With DFT-PBE, we obtain for CdMg3S4 in P3m1 a unit cell volume of 190.6 Å³, a number of formula units Z of 1 and a volume per atom of 23.82 Å³. With r2SCAN+rVV10, we obtain for Zn6Ba4As6O in P-4m2, No. 115 a volume of the conventional unit cell (Z = 1) of 389.0 Å³ and a volume per atom of 22.88 Å³. Calculations on ScInN2 in P3m1 with PET-OMAD-S (machine-learned potential) yield a cell volume of 174.2 Å³, a number of formula units Z of 3 and a volume per atom of 14.51 Å³. Calculations on PtPd12La4 in Im-3m, No. 229 with DFT-r2SCAN yield a unit cell volume of 644.3 Å³, a number of formula units Z of 2 and a volume per atom of 18.95 Å³. Calculations on TiSc17Cu18O36 in P-3m1, No. 164 with r2SCANh yield a cell volume V (Z = 1) of 909.4 Å³. Calculations on ZrTaSe2 in P63/mmc, No. 194 with rev-vdW-DF2 yield a conventional cell volume (8 atoms) of 173.3 Å³. Calculations on CuSnSrSe3 in P21/m, No. 11 with PET-OMat-S (machine-learned potential) yield a conventional cell volume (Z = 2) of 313.8 Å³. With DFT (LDA), we obtain for Al2YLaO6 in R32, No. 155 a unit cell volume (hexagonal axes) of 305.6 Å³ and a number of formula units Z of 3.